Computed values

r2SCAN meta-GGA gives orthorhombic Mo3Lu2O12 an energy above hull of 0.0 meV/atom, a cohesive energy of 6.21 eV/atom and a density of 4.06 g/cm³.
r2SCAN+rVV10 gives Pb3CaI2Br6 (C2/m) an energy above hull of 47 meV/atom, a cohesive energy of 3.18 eV/atom, a density of 5.17 g/cm³ and a formation energy with spin-orbit coupling of -1.170 eV/atom.
r2SCAN meta-GGA gives PdBiSbO6 (P312) an energy above hull of 0.0 meV/atom, a cohesive energy of 4.05 eV/atom, a density of 7.46 g/cm³ and a formation energy with spin-orbit coupling of -1.098 eV/atom.
r2SCAN+rVV10 gives AlKBr6 (P1) an energy above hull of 31 meV/atom, a cohesive energy of 2.84 eV/atom and a density of 3.38 g/cm³.